Computed values

[DFT (r2SCAN)] B82-Zr2Al: percent change of axes for 1 percent of volume (a) = 0.31, percent change of axes for 1 percent of volume (c) = 0.37
[hybrid DFT (HSE06)] zinc(II) oxide [P6_3mc], substitutional N impurity at the O site, 2b site (1/3, 2/3, 0.96): transition level above valence band (0/-1) = 1.45 eV, transition level below conduction band (0/-1) = 0.98 eV [experiment: ZnO (wurtzite, P63mc): defect level above the valence band = 209 meV (for N, acceptor, bulk ZnO, DAP photoluminescence)]
[DFT (r2SCAN)] Pd2AgSe [Cmcm]: mean Bader charge (Pd) = 0.02 e, mean Bader charge (Ag) = 0.09 e, mean Bader charge (Se) = -0.14 e
[HSE06 with spin–orbit coupling] InxGa1−xAs (x = 0.875)–In0.1875Al0.8125As0.6875Sb0.3125 heterointerface, coherently strained to (001)-oriented GaSb: electron barrier from the first layer into the second = 1.10 eV, hole barrier from the first layer into the second = -0.000878 eV, theoretical first layer's gap = 0.218 eV, theoretical second layer's gap = 1.32 eV
[DFT (r2SCAN)] TaZnAl2 [P4/mmm]: volume = 15.2 Å³ per atom
[DFT (r2SCAN)] Sc2AuGa2 [P4/mbm] (remark: metallic, and in good metals electrons carry most of the heat): bulk over shear modulus = 1.60, longitudinal sound speed = 4.96 km/s, transverse sound speed = 2.89 km/s, mean sound speed = 3.21 km/s, Debye temperature = 361 K, minimum lattice thermal conductivity = 0.85 W/(m K)
[DFT (r2SCAN)] Fe2Pt [I4_1/amd]: density = 12.69 g/cm³, energy above competing phases = 34 meV/atom, cohesive energy = 5.22 eV/atom, states at Fermi level = 0.64 per eV per atom
[DFT (r2SCAN)] NbFe2B2 [I4/mmm]: field gradient Vzz (Nb) = -4.15 ×10²¹ V/m², field gradient's asymmetry (Nb) = 0.00, quadrupole coupling size (Nb) = 32.1 MHz, highest NQR line (Nb) = 5.35 MHz, field gradient Vzz (Fe) = 0.98 ×10²¹ V/m², field gradient's asymmetry (Fe) = 0.26
[r2SCAN+rVV10] PtS4F [P-1]: elastic constant (C11) = 98.3 GPa, elastic constant (C12) = 14.3 GPa, elastic constant (C13) = 9.5 GPa, elastic constant (C22) = 136 GPa, elastic constant (C23) = 10.6 GPa, elastic constant (C33) = 15.8 GPa
[DFT (r2SCAN)] Zr2NiGeSi [C2/m]: states at the Fermi level = 0.61 per eV per atom
[r2SCAN+rVV10] C14H12FeN2O6 [C2/c]: electrons per atom (filled shells, N 2p) = 3.2, band centre from the valence band top (filled shells, N 2p) = -6.06 eV, electrons per atom (filled shells, H 1s) = 0.6, band centre from the valence band top (filled shells, H 1s) = -7.75 eV, electrons per atom (filled shells, Fe 3d) = 6.1, band centre from the valence band top (filled shells, Fe 3d) = -3.20 eV
[r2SCAN+rVV10] half-Heusler GdPdBi: mean phonon frequency = 106 cm-1, Debye temperature of the mean phonon frequency = 203 K, widest phonon gap = 0 cm-1, zero point energy = 19.6 meV/atom, isochoric specific heat at 298 K = 0.155 J/(g K)
[DFT (r2SCAN)] luzonite Cu3AsS4: permittivity at 633 nm (ε1) = 8.9, permittivity at 633 nm (ε2) = 5.3
[DFT (r2SCAN)] ZrFeSi (001) [Pnma], top layer Zr, then Si: work function = 3.77 eV
[DFT (r2SCAN)] DyCuAl [P-62m]: root mean square Fermi speed = 0.42 ×10⁶ m/s, coupling weighted logarithmic mean phonon energy = 14 meV, coupling weighted root mean square phonon energy = 18 meV, lambda times mean square phonon energy = 140 meV², phonon energy below which half of lambda lies = 12 meV, highest phonon energy = 39 meV
[rev-vdW-DF2] AuPd [P3m1]: density of states within about 0.2 eV of the Fermi level = 1.068 states/eV per atom, mean Fermi velocity = 3.216 10⁵ m/s